Compound	Space group	Case	Method	Result
SrZn3Al2	Cmcm	-	r²SCAN	magnitude of CQ(Al) 3.38 MHz; highest nuclear quadrupole resonance frequency of aluminum 1.01 MHz
V3GaC2	P63/mmc	-	r²SCAN	main component Vzz of the EFG tensor at Ga -12.5 ×10²¹ V/m²; electric field gradient asymmetry η at the gallium nucleus 0.00; magnitude of CQ(Ga) 51.6 MHz; highest nuclear quadrupole resonance frequency of gallium 25.8 MHz; main component Vzz of the EFG tensor at C 0.21 ×10²¹ V/m²; electric field gradient asymmetry η at the carbon nucleus 0.00
BaMg2In3	Cmcm	-	r²SCAN	absorption cross section per particle volume (C_abs/V) for a small sphere immersed in water, 400 to 700 nm 13 μm²/μm³; absorption cross section per particle volume (C_abs/V) for a small sphere immersed in water, 700 to 1350 nm 4.0 μm²/μm³
SrY2GeN4	Cmcm	-	r2SCAN + spin-orbit coupling	hole-band spin splitting 0.00 meV; valence-band spin-splitting coefficient α 0.00 eV Å; CB spin splitting 0.00 meV; spin-splitting parameter α of the conduction band 0.00 eV Å
chalcopyrite ZGP	-	Fe(Zn) center, in the growth that favours it most	r2SCAN with HSE06 band edges	E_f(q = +2, EF = E_VBM) 1.40 eV; E_f(q = +1, EF = E_VBM) 0.97 eV; E_f(q = 0, EF = E_VBM) 1.12 eV; E_f(q = -1, EF = E_VBM) 2.10 eV; E_f(q = -2, EF = E_VBM) 4.25 eV; E_f(q = -3, EF = E_VBM) 6.71 eV
2H-molybdenum disulphide	-	-	HSE06 + spin-orbit coupling	intrinsic carrier density at 900 K 2e+16 cm⁻³
Ca2PtSnO6	P21/c	Sn-site vanadium	r2SCAN with HSE06 band edges	PL band width W(300 K) for hole capture by the 0 state 0.40 eV
ScZrAg6	C2/m	-	r²SCAN	N(EF) 0.47 per eV per atom
AgGa2Al6	C2/c	-	r²SCAN	reflectance at 450 nm 84 %; reflectance at 550 nm 84 %; reflectance at 633 nm 84 %; reflectance at 650 nm 84 %
EuAuSn	Imm2	-	r²SCAN	product of resistivity and electron mean free path along the least favourable axis 123 ×10⁻¹⁶ Ω m²
Cu4In	I4/m	-	r²SCAN	stiffness matrix element C16 -22.3 GPa
CoAgAs	Pm	-	r2SCAN+rVV10	calculated bandgap energy 0.00 eV
LuNi2SiH	Cmcm	-	r²SCAN	Im ε_inter at ħω = 0.5 eV 17; Im ε_inter at ħω = 0.75 eV 11; Im ε_inter at ħω = 1 eV 12; Im ε_inter at ħω = 1.25 eV 17; Im ε_inter at ħω = 1.5 eV 16; Im ε_inter at ħω = 2 eV 15
Sr2LuPaO6	P21/c	-	r2SCAN + spin-orbit coupling	hole-band spin splitting 0.00 meV; valence-band spin-splitting coefficient α 0.00 eV Å; CB spin splitting 0.00 meV; spin-splitting parameter α of the conduction band 0.00 eV Å
Ni4Cu3	R3	-	GGA-PBEsol	frequency of the lowest Γ-point optical mode (negative values denote imaginary frequencies) 168.6 cm-1
CoNiPd2As2	Ibam	-	r²SCAN	main component Vzz of the EFG tensor at Co -0.86 ×10²¹ V/m²; electric field gradient asymmetry η at the cobalt nucleus 0.01; magnitude of CQ(Co) 8.76 MHz; highest nuclear quadrupole resonance frequency of cobalt 1.88 MHz; main component Vzz of the EFG tensor at Ni -0.77 ×10²¹ V/m²; electric field gradient asymmetry η at the nickel nucleus 0.50